Co8Ge [#139] was studied in OFR2, where its net magnetisation equals 12.50 μB per formula unit.
Within r2SCAN+U+rVV10, ScInVCl6 [#163] is found to have a net magnetisation of 0.00 μB per formula unit.
full-Heusler MnNi2Al was studied in r2SCAN, where its net magnetisation equals 4.76 μB per formula unit.
CsLiUF8 [#82] was studied in r2SCAN, where its net magnetisation equals 0.00 μB per formula unit.
Within r2SCAN, Zr2Mn3Sn [P63/mmc] is found to have a net magnetisation of 0.00 μB per formula unit.
HfMn3Fe3SiGe5 [#3] was studied in vdW-DF-cx (remark: another spin order may be lower), where its net magnetisation equals 9.20 μB per formula unit.
ScAu2Sn [Fm-3m] was studied in r2SCAN, where its net magnetisation equals 0.00 μB per formula unit.
Cu2UO2Cl4 [I4/m] was studied in r2SCAN+D4, where its net magnetisation equals 0.00 μB per formula unit.
HfMoC2 [#194] was studied in r2SCAN, where its net magnetisation equals 0.00 μB per formula unit.
Within PBEsol, hafnium oxide (HfO2) [#137] is found to have a net magnetisation of 0.00 μB per formula unit.
Within r2SCAN+U, CaVSiO5 [#15] is found to have a net magnetisation of 0.00 μB per formula unit.
Sr5Ga6O14 [P21/c] was studied in r2SCAN, where its net magnetisation equals 0.00 μB per formula unit.